Calculated properties

| Crystal | Symmetry | Functional | Result |
|---|---|---|---|
| hexagonal AlHSe | #187 | r2SCAN+rVV10 | unit cell volume (3 atoms) 53.40 Å³ |
| monoclinic Mn₁₂Zr | #5 | DFT (r2SCAN) | unit cell volume (26 atoms) 389.2 Å³ |
| orthorhombic V₅Zn | #65 | hybrid DFT (HSE06) | unit cell volume 159.0 Å³; number of atoms in the cell 12 |
| monoclinic O₅V₂Zr | #15 | r2SCAN+U | unit cell volume 365.4 Å³; number of formula units Z 4 |
| monoclinic K₂Pb₂S₃ | #12 | DFT (LDA) | unit cell volume (14 atoms) 405.7 Å³; volume per atom 28.98 Å³ |
| LaLuAl2O6 | I-42m | DFT-PBEsol | unit cell volume 206.5 Å³; number of formula units Z 2 |
| monoclinic ordered Mg₀.₇₅Cd₀.₂₅Te | #8 | DFT-PBE | unit cell volume (16 atoms) 556.7 Å³; volume per atom 34.79 Å³ |
| orthorhombic CaLaPt₂Si₄ | #38 | DFT-PBEsol | unit cell volume 301.0 Å³; number of atoms in the cell 16 |